First-principles data

compound, symmetry, method, remark, result
Ba2ZrTiO6, P4mm, HSE06, -, total spin moment 0.00 μB per formula unit
mullite-type Al₅O₆(BO₃), -, HSE06, -, total spin moment per formula unit 0.00 μB
YThSe₂, No. 166, PBEsol, -, magnetic moment 0.00 μB per formula unit
CaF2·6H2O, C2, r2SCAN+D3, -, total magnetic moment per formula unit 0.00 μB
C26H32Cl2MnN4O2, P-1, r2SCAN+rVV10, -, net moment 5.00 μB per formula unit
Pd2Co3In3, P-62m, PBEsol+SOC, another spin order may be lower, net magnetic moment 4.19 μB per formula unit
Ca2OsH6, Fm-3m, r²SCAN, -, net magnetic moment 0.00 μB per formula unit
Y₃InO₆, No. 206, r2SCAN+rVV10, -, magnetic moment 0.00 μB/formula unit
Zr₃Pd₄Sb₄, No. 215, r²SCAN, -, magnetic moment per formula unit 0.00 μB
Ni₂F₅, No. 15, HSE06, other calculations of this phase find no net moment, total magnetic moment per formula unit 3.00 μB
V₃Fe₄, No. 148, r²SCAN, -, total spin moment per formula unit 4.63 μB
Cs5CBr4, P-1, r²SCAN, -, total magnetic moment per formula unit 0.00 μB
ScZrN₂, No. 129, r²SCAN, -, total spin moment per formula unit 0.00 μB
LaPd₃Be, No. 221, PBE, -, net moment 0.00 μB per formula unit
Ta4Nb2W3, P-3m1, r²SCAN, -, total magnetic moment 0.00 μB/formula unit
Li₂PdPt, No. 187, PBE, -, magnetic moment 0.00 μB/formula unit
V₃MnIr₄, No. 65, r²SCAN, -, total magnetic moment 0.50 μB per formula unit
La4CuO7, C2/m, r2SCAN+rVV10, -, magnetic moment 0.00 μB per formula unit
Sr2IrO5, R3, r²SCAN, the magnetic order is undecided, magnetic moment per formula unit 0.00 μB
Mn₂Co, No. 74, r²SCAN, -, total magnetic moment 4.96 μB/formula unit
NaCaTa2O4F, P-6c2, r²SCAN, -, net magnetic moment 0.00 μB per formula unit
KNaFe₂O₄, No. 20, PBE, -, net magnetic moment per formula unit 0.00 μB
Zn₂Mn₂Nb₂O₉, No. 165, r²SCAN, -, magnetic moment 0.00 μB per formula unit
V₃In₂Sn₅, No. 191, r²SCAN, the magnetic order is undecided, net moment 0.74 μB/formula unit
RuO₃, No. 182, r2SCAN+rVV10, -, net magnetic moment 0.00 μB/formula unit
In₅Ga₃O₁₂, No. 194, HSE06, -, net moment per formula unit 0.00 μB
Sr3MnSnO6, R-3c, PBE+U, -, net magnetic moment 0.00 μB per formula unit
TlCu₄Se₃, No. 123, r²SCAN, -, total spin moment 0.00 μB per formula unit
Ca₂TeI₂, No. 166, HSE06+D3, -, total spin moment 0.00 μB/formula unit
FeTi₃O₈, No. 65, r2SCAN+U, -, magnetic moment 0.00 μB/formula unit
RbB₄CN₃, No. 51, r²SCAN, -, total magnetic moment 0.00 μB per formula unit
CrAs₂, No. 58, r²SCAN, -, magnetic moment 0.00 μB per formula unit